{"compound": "germanium(IV) sulfide (GeS2)", "space_group": "I-42d", "method": "r2SCAN", "combined compliance S11 + S12 (0 K) [1/TPa]": 57.2, "0 K compliance matrix element S13 [1/TPa]": -31.2, "0 K compliance matrix element S33 [1/TPa]": 56.8}
{"compound": "O6ScY3", "space_group": "R-3", "method": "r2SCAN", "combined compliance S11 + S12 (0 K) [1/TPa]": 4.48, "0 K compliance matrix element S13 [1/TPa]": -2.56, "0 K compliance matrix element S33 [1/TPa]": 7.84}
{"compound": "barium tetragermanate (BaGe4O9)", "space_group": "P321", "method": "r2SCAN", "combined compliance S11 + S12 (0 K) [1/TPa]": 5.67, "0 K compliance matrix element S13 [1/TPa]": -1.99, "0 K compliance matrix element S33 [1/TPa]": 6.92}
{"compound": "CoRu3", "space_group": "P-6m2", "method": "r2SCAN", "combined compliance S11 + S12 (0 K) [1/TPa]": 1.64, "0 K compliance matrix element S13 [1/TPa]": -0.49, "0 K compliance matrix element S33 [1/TPa]": 2.19}
{"compound": "ordered ZnTe0.25Se0.75", "space_group": "R3m", "method": "r²SCAN+rVV10", "combined compliance S11 + S12 (0 K) [1/TPa]": 7.94, "0 K compliance matrix element S13 [1/TPa]": -2.51, "0 K compliance matrix element S33 [1/TPa]": 10.3}